Computed values

[r²SCAN] monoclinic wolframite-type copper tungstate: net moment per formula unit = 0.00 μB
[r²SCAN] AgCuWS4 (space group No. 23): net moment = 0.00 μB per formula unit